DFT results

AlInO3 [#160] by LDA => unit cell volume (hexagonal axes) 171.8 Å³, number of atoms in the cell 15
CaO2Sr [#166] by PBE => cell volume V (hexagonal axes) 192.7 Å³, number of formula units Z 3
Li2Se3Si [#44] by LDA => volume of the unit cell 259.9 Å³, number of atoms in the cell 12, volume per atom 21.66 Å³
Cu5Ge [#12] by PET-OMat-S (machine-learned potential) => unit-cell volume (12 atoms) 149.4 Å³
Ru3Sn7 [Im-3m] by r²SCAN => unit cell volume (Z = 4) 830.0 Å³
F3NaSn [#161] by r²SCAN => unit cell volume (hexagonal axes) 523.5 Å³, number of formula units Z 6
Eu2O6S [#15] by LAK => unit cell volume (36 atoms) 459.0 Å³, volume per atom 12.75 Å³
S2Sc2Se [#166] by rev-vdW-DF2 => cell volume (hexagonal axes, 15 atoms) 333.3 Å³
Cu3Pt [Pm-3m] by PET-OMAD-S (machine-learned potential) => unit cell volume (4 atoms) 49.28 Å³
Hf8N5 [#115] by r²SCAN => volume of the unit cell 185.0 Å³, number of atoms in the cell 13
Mg2MnN2 [#71] by r2SCAN+rVV10 => cell volume (10 atoms) 112.7 Å³
Ag5Ba2S6Y [#12] by PBEsol => cell volume V (Z = 2) 619.3 Å³
Cl4CuSc [#10] by PET-OMAD-S+D3(BJ) (machine-learned potential) => unit cell volume 121.9 Å³, number of formula units Z 1
GaGeTe3 [#162] by LDA => unit-cell volume (10 atoms) 279.2 Å³
Bi2CdTiO6 [R3] by r²SCAN => unit-cell volume (hexagonal axes, 30 atoms) 415.2 Å³
Cu10GeSn [#12] by r2SCAN+D3(BJ)-ATM => cell volume V (24 atoms) 299.1 Å³, volume per atom 12.46 Å³
AlIn2PdPt2Ti3 [#38] by PBEsol => volume of the unit cell 298.1 Å³, number of formula units Z 2
Sn2STe [P4/mmm] by r²SCAN => volume of the conventional unit cell 115.0 Å³, number of formula units Z 1
Ti4ZnSiC2 [P-6m2] by PBEsol => unit cell volume (Z = 1) 103.9 Å³
BiSb3Se2Te4 [#6] by SevenNet-l3i5+D3(BJ) (machine-learned potential) => conventional cell volume (Z = 1) 298.7 Å³
CrLi2O3 [#2] by r2SCAN+U => volume of the conventional unit cell (36 atoms) 349.9 Å³
CrLiO4Pt [#91] by r2SCAN+U => cell volume V (Z = 4) 301.8 Å³, volume per atom 10.78 Å³
AlN4ScY2 [#111] by PBEsol => conventional cell volume 118.9 Å³, number of atoms in the cell 8
Ag2Cl6Sn [#162] by PBEsol => unit cell volume (9 atoms) 210.1 Å³